Computed values

cubic calcium boride (Pm-3m, no. 221) was studied in PBEsol, where its unit-cell volume (7 atoms) equals 70.37 Å³ and its volume per atom equals 10.05 Å³.
Within PET-OMat-S (machine-learned potential), YAgNiGe2 (I-4m2) is found to have a unit-cell volume of 180.0 Å³ and a number of formula units Z of 2.
tetragonal CeMo₂O₇ (I4/mmm, no. 139) was studied in r2SCAN+U, where its unit-cell volume (20 atoms) equals 252.4 Å³ and its volume per atom equals 12.62 Å³.
orthorhombic barium silicide (Pnma, no. 62) was studied in MACE-MPA-0 (machine-learned potential), where its unit-cell volume equals 699.4 Å³ and its number of atoms in the cell equals 24.
wurtzite magnesium telluride was studied in revPBE, where its unit-cell volume (Z = 2) equals 141.6 Å³.
MgIn3 (Cmmm) was studied in SevenNet-0 (machine-learned potential) (remark: doubtful: it relaxed to a cell whose proportions differ from the given one's by over 8%), where its unit-cell volume (8 atoms) equals 205.7 Å³.
Within r2SCAN, tetragonal Ba₂TiTaO₆ (P4/mmm, no. 123) is found to have a unit-cell volume (10 atoms) of 133.3 Å³.
Within PBEsol, orthorhombic MgIrLiZn (F222, no. 22) is found to have a unit-cell volume of 224.3 Å³, a number of formula units Z of 4 and a volume per atom of 14.02 Å³.
Within r2SCAN, tetragonal TaMn₃Pd₁₂ (P4/mmm, no. 123) is found to have a unit-cell volume of 239.2 Å³ and a number of formula units Z of 1.
Within Stillinger-Weber (force field), hexagonal HgZnSSe (P6₃mc, no. 186) is found to have a unit-cell volume of 192.1 Å³ and a number of formula units Z of 2.
Within PBEsol, In6AlN5As2 (R3m) is found to have a unit-cell volume (hexagonal axes, 42 atoms) of 744.6 Å³.
Within WC, trigonal Nb₃MoAl₂C₂ (P3m1, no. 156) is found to have a unit-cell volume of 112.4 Å³, a number of atoms in the cell of 8 and a volume per atom of 14.05 Å³.